Computed values

PBEsol gives hexagonal ordered CaZnSi0.5Ge0.5 (space group P-6m2, no. 187) a unit cell volume of 124.0 Å³ and a number of atoms in the cell of 6.